Calculated properties

formula, symmetry, system, functional, remark, result
Ni2Te, Cmcm, +1% biaxial strain in the (010) plane, r2SCAN+rVV10, -, minimum optical phonon frequency ω_min at the Γ point (imaginary modes negative) 79.44 1/cm
melt-quenched amorphous (HfO2)0.67(Al2O3)0.117(ZrO2)0.123(SiO2)0.089, -, -, r2SCAN, a learned potential made the glass, total dielectric constant (electronic + ionic) 15.197
NbCr3Al2C2, P3m1, -, r2SCAN, -, bulk modulus K 194 GPa
CaMg(TeO3)2, C2/c, -, r2SCAN, -, specific isochoric heat capacity cv at T = 298 K 0.468 J g⁻¹ K⁻¹